First-principles data

According to r²SCAN, Nb4C2AsS (space group P-6m2) has a mean Bader basin volume (Nb) of 12.4 Å³, a mean Bader basin volume (C) of 11.8 Å³, a mean Bader basin volume (As) of 20.5 Å³ and a mean Bader basin volume (S) of 19.1 Å³.
According to r²SCAN+rVV10, ordered K<sub>0.4</sub>Na<sub>0.6</sub>I (space group C2/m) has a mean Bader basin volume (K) of 23.3 Å³, a mean Bader basin volume (Na) of 10.5 Å³ and a mean Bader basin volume (I) of 59.0 Å³.
According to r²SCAN+rVV10, SbBO<sub>3</sub> (space group P-1) has a mean Bader basin volume (Sb) of 18.8 Å³, a mean Bader basin volume (B) of 1.5 Å³ and a mean Bader basin volume (O) of 14.9 Å³.
At the r²SCAN+U level, Ca<sub>2</sub>FePdO<sub>6</sub> (space group P2<sub>1</sub>/c) shows a mean Bader basin volume (Ca) of 11.1 Å³, a mean Bader basin volume (Fe) of 7.0 Å³, a mean Bader basin volume (Pd) of 10.7 Å³ and a mean Bader basin volume (O) of 12.0 Å³.
At the r²SCAN level, MgRhSi (space group P4/nmm) shows a mean Bader basin volume (Mg) of 6.4 Å³, a mean Bader basin volume (Rh) of 19.9 Å³ and a mean Bader basin volume (Si) of 22.5 Å³.
According to r²SCAN+U, Mg3Fe3(AsO4)4 (space group P21/c) has a mean Bader basin volume (Mg) of 5.1 Å³, a mean Bader basin volume (Fe) of 11.1 Å³, a mean Bader basin volume (As) of 7.7 Å³ and a mean Bader basin volume (O) of 15.3 Å³.
According to r²SCAN, NbIr (space group P4/mmm) has a mean Bader basin volume (Nb) of 12.7 Å³ and a mean Bader basin volume (Ir) of 19.0 Å³.
According to r²SCAN, TcTi₃Zn₂ (space group P4/mmm, No. 123) has a mean Bader basin volume (Ti) of 11.0 Å³, a mean Bader basin volume (Tc) of 21.1 Å³ and a mean Bader basin volume (Zn) of 18.5 Å³.